crystal & space group & method & result \\
\hline
monoclinic CrScMnLi$_{2}$O$_{5}$ & Cc & r2SCAN meta-GGA & density 4.08 g/cm³; energy above competing phases 56 meV/atom; cohesive energy 5.41 eV/atom \\
tetragonal RhCoMn$_{6}$ & P4/mmm & r2SCAN meta-GGA & unscreened plasma energy of free electrons 3.12 eV; least unscreened plasma energy over polarisations 3.02 eV; lowest plasmon 12.19 eV; sunlight absorbed by an opaque piece 42 %; daylight through a 10 nm film 15 %; width of hyperbolic range 0.00 eV \\